Computed values

| Compound | Space group | Functional | Result |
|---|---|---|---|
| Fe3PtN | Pm-3m | r²SCAN+rVV10 | unit cell volume (5 atoms) 56.40 Å³; volume per atom 11.28 Å³ |
| hexagonal MgMn2S3 | P6_3/mcm | r²SCAN | cell volume (Z = 2) 208.6 Å³ |
| cubic AlB3P4 | P-43m | SevenNet-l3i5+D3(BJ) (machine-learned potential) | cell volume V (8 atoms) 101.2 Å³ |
| NaSmW2O8 | I-4 | r²SCAN+rVV10 | conventional cell volume 308.2 Å³; number of atoms in the cell 24 |
| orthorhombic Cu3InO2 | Cmce | GGA-PBEsol | unit cell volume 373.2 Å³; number of atoms in the cell 24 |
| monoclinic CsH2AsO4 (cesium dihydrogen arsenate) | P2_1/m | MACE-MPA-0 (machine-learned potential) | conventional cell volume (16 atoms) 267.0 Å³ |
| 9R copper | - | LDA | volume of the unit cell (hexagonal axes, 9 atoms) 98.56 Å³ |
| orthorhombic MoO7Sn2 | Ibam | r²SCAN+rVV10 | conventional cell volume 575.2 Å³; number of atoms in the cell 40 |